DFT results

1. NbTeI (space group R3m, no. 160), gap: G0W0, wavelength: 1064, thickness: 500: r2SCAN+rVV10 with independent particles and G0W0's gap, at long wavelengths long-wavelength refractive index (IPA) 3.73, Δn(ω→0) in the IPA 0.061
2. GdS2 (space group P4/nmm): PBE net magnetic moment μ 0.0 Bohr magnetons per atom